Simulation summary

tetragonal ScZrIn (I4mm, tetragonal), (100) surface plane, 8.2 Å slab by MACE-MPA-0 (machine-learned potential) => surface energy γ 1.39 J m-2
Hf12Ti8Be2Ga5Sb9 (P-62m), (20-21) surface by DFT-PBEsol => surface energy γ 1.76 J m-2